Computed values

* RuWCN (space group P3m1, trigonal): SevenNet-l3i5 (machine-learned potential) volume of the conventional unit cell (Z = 2) 85.03 Å³, volume per atom 10.63 Å³
* LiScPdSn (space group F-43m, cubic): r2SCAN+rVV10 volume of the conventional unit cell 271.0 Å³, number of atoms in the cell 16
* Ni3S (space group Cmcm, orthorhombic): DFT-r2SCAN unit cell volume (16 atoms) 186.3 Å³, volume per atom 11.64 Å³
* Ta2WMoP4 (space group P3m1, trigonal): DFT-r2SCAN volume of the conventional unit cell 120.9 Å³, number of atoms in the cell 8